* HfNbTi2C4 (P-1): MACE-MPA-0 (machine-learned potential) cell volume 88.89 Å³, number of formula units Z 1, volume per atom 11.11 Å³
* Ca3InO (Pm-3m): DFT (PBEsol) conventional cell volume (Z = 1) 112.1 Å³, volume per atom 22.41 Å³
* NbPt2 (Immm): DFT (PBEsol) unit cell volume (6 atoms) 93.23 Å³, volume per atom 15.54 Å³
* MgTiSe3 (Cm): MACE-MPA-0 (machine-learned potential) unit cell volume (Z = 4) 459.3 Å³